Simulation summary

When wurtzite magnesium selenide (No. 186) is calculated with r2SCAN, the unit-cell volume (4 atoms) is 104.8 Å³.